At the r2SCAN level, Cs3NdAs2O6 in #164 shows a conduction-band density-of-states effective mass of 4.0 m0, an electron effective density of states (Nc) at room temperature of 2e+20 per cm³, a ΔE to next CB of 0.00 eV, a hole mass of 1.5 m0, a valence-band density-of-states effective mass of 1.5 m0 and an effective density of states in the valence band at room temperature of 4.6e+19 per cm³.
According to r2SCAN, K3PuO4 (potassium plutonium oxide) in #65 has a conduction-band density-of-states effective mass of 23 m0, an electron effective density of states (Nc) at room temperature of 2.8e+21 per cm³, an energy difference from the first conduction band to the next with the same spin of 0.08 eV, a hole mass of 7.0 m0, a valence-band density-of-states effective mass of 11 m0 and an effective density of states in the valence band at room temperature of 9.7e+20 per cm³.
According to r2SCAN, Mn2InCr3Se8 (manganese indium chromium selenide) in #166 has a conduction-band density-of-states effective mass of 0.21 m0, an electron effective density of states (Nc) at room temperature of 2.4e+18 per cm³, an energy difference from the first conduction band to the next with the same spin of 0.96 eV, a spin splitting between the conduction band edges of 0.14 eV, a hole mass of 1.3 m0 and a valence-band density-of-states effective mass of 1.4 m0.
According to r²SCAN+U+rVV10, Li2MnGeBr6 in #146 has a conduction-band density-of-states effective mass of 4.6 m0, an electron effective density of states (Nc) at room temperature of 2.5e+20 per cm³, an energy difference from the first conduction band to the next with the same spin of 0.09 eV, a hole mass of 2.0 m0, a valence-band density-of-states effective mass of 2.1 m0 and an effective density of states in the valence band at room temperature of 7.8e+19 per cm³.